Computed values

tetragonal Hf2Pd2GaSb (I-42d, no. 122), at a temperature of 300 K by r²SCAN -> median mean free path of heat carriers 85 nm, median group velocity v_g of the heat carriers 2.3 km s⁻¹, κ-weighted median phonon relaxation time 28 ps